r2SCAN run on KNa2GaO3 (Pnma, no. 62) finished: modulus of the sodium nuclear quadrupole coupling e²Qq/h = 2.82 MHz, highest Na NQR frequency = 1.43 MHz, electric field gradient (EFG) Vzz at gallium nuclei = -8.53 ×10²¹ V/m², ηQ(Ga) = 0.22, modulus of the gallium nuclear quadrupole coupling e²Qq/h = 35.3 MHz, highest Ga NQR frequency = 17.8 MHz